First-principles data

Compound  Space group  measured  Functional  Remark  Result
tetragonal USi₂  -  density 8.98 g/cm³ (body-centred tetragonal, theoretical density), formation enthalpy -129.7 kJ/mol (tetragonal, 298 K)  r2SCAN  -  distance to the convex hull 11 meV atom⁻¹; atomization energy per atom 5.35 eV/atom; N(EF) 0.68 per eV per atom; band value of the electronic specific heat coefficient 4.83 mJ/(mol K²); density 8.71 g cm⁻³; ΔEf with SOC -0.431 eV/atom
Al₇RhLa₂  P4̄m2  -  r2SCAN  -  distance to the convex hull 97 meV atom⁻¹; atomization energy per atom 4.39 eV/atom; N(EF) 0.34 per eV per atom; band value of the electronic specific heat coefficient 8.1 mJ/(mol K²); density 4.63 g cm⁻³
Sn₃V₁₂As  Pmmm  -  r2SCAN  -  distance to the convex hull 36 meV atom⁻¹; atomization energy per atom 4.50 eV/atom; N(EF) 0.90 per eV per atom; band value of the electronic specific heat coefficient 33.9 mJ/(mol K²); density 7.37 g cm⁻³; ΔEf with SOC -0.206 eV/atom
AgAl6  R-3  -  r2SCAN  -  distance to the convex hull 45 meV atom⁻¹; atomization energy per atom 3.46 eV/atom; N(EF) 0.34 per eV per atom; band value of the electronic specific heat coefficient 5.53 mJ/(mol K²); density 3.94 g cm⁻³
SrNiP  P63/mmc  -  r2SCAN  -  distance to the convex hull 53 meV atom⁻¹; atomization energy per atom 4.23 eV/atom; N(EF) 0.68 per eV per atom; band value of the electronic specific heat coefficient 4.80 mJ/(mol K²); density 4.95 g cm⁻³
Pd₄Nb  I4/m  -  r2SCAN  -  distance to the convex hull 25 meV atom⁻¹; atomization energy per atom 4.93 eV/atom; N(EF) 0.69 per eV per atom; band value of the electronic specific heat coefficient 8.15 mJ/(mol K²); density 11.3 g cm⁻³
Cu2NiAl  Pmmn  -  r2SCAN  -  distance to the convex hull 60 meV atom⁻¹; atomization energy per atom 4.29 eV/atom; N(EF) 0.37 per eV per atom; band value of the electronic specific heat coefficient 3.48 mJ/(mol K²); density 7.59 g cm⁻³
Hf2InC  R-3m  Hf2InC (211 MAX phase, P63/mmc): Sommerfeld coefficient 3.4 mJ/(mol K²) (low-temperature heat capacity); Hf2InC (P63/mmc): density 11.57 g/cm³ (theoretical density from lattice parameters)  r2SCAN  -  distance to the convex hull 27 meV atom⁻¹; atomization energy per atom 6.48 eV/atom; N(EF) 0.23 per eV per atom; band value of the electronic specific heat coefficient 2.16 mJ/(mol K²); density 11.43 g cm⁻³; ΔEf with SOC -0.796 eV/atom
V₂TiC  Cmcm  -  r2SCAN  -  distance to the convex hull 85 meV atom⁻¹; atomization energy per atom 5.85 eV/atom; N(EF) 0.69 per eV per atom; band value of the electronic specific heat coefficient 6.48 mJ/(mol K²); density 5.87 g cm⁻³
FeCr₃  Pm3̄n  -  r2SCAN  -  distance to the convex hull 302 meV atom⁻¹; atomization energy per atom 3.48 eV/atom; N(EF) 0.51 per eV per atom; band value of the electronic specific heat coefficient 4.84 mJ/(mol K²); density 7.29 g cm⁻³
Ru₇Sr₂B₈  P4₂/m  -  r2SCAN  -  distance to the convex hull 0.0 meV atom⁻¹; atomization energy per atom 6.15 eV/atom; N(EF) 0.28 per eV per atom; band value of the electronic specific heat coefficient 11.4 mJ/(mol K²); density 7.64 g cm⁻³
Rh₂CoNb  P4/mmm  -  r2SCAN  -  distance to the convex hull 14 meV atom⁻¹; atomization energy per atom 5.90 eV/atom; N(EF) 0.39 per eV per atom; band value of the electronic specific heat coefficient 3.68 mJ/(mol K²); density 10.7 g cm⁻³
DySb  Fm3̄m  -  r²SCAN+rVV10  4f levels left out  distance to the convex hull 0.0 meV atom⁻¹; N(EF) 0.11 per eV per atom; band value of the electronic specific heat coefficient 0.54 mJ/(mol K²); density 8.09 g cm⁻³; ΔEf with SOC -1.391 eV/atom
Zn₃Fe  P4/mmm  -  r2SCAN  -  distance to the convex hull 25 meV atom⁻¹; atomization energy per atom 2.27 eV/atom; N(EF) 0.32 per eV per atom; band value of the electronic specific heat coefficient 3.00 mJ/(mol K²); density 7.88 g cm⁻³
Ga₂CuPdLa  P4/nmm  -  r2SCAN  -  distance to the convex hull 17 meV atom⁻¹; atomization energy per atom 4.19 eV/atom; N(EF) 0.66 per eV per atom; band value of the electronic specific heat coefficient 7.75 mJ/(mol K²); density 7.81 g cm⁻³
AlPr₂Ge₆  C2/m  -  r2SCAN  -  distance to the convex hull 19 meV atom⁻¹; N(EF) 0.24 per eV per atom; band value of the electronic specific heat coefficient 5.13 mJ/(mol K²); density 6.39 g cm⁻³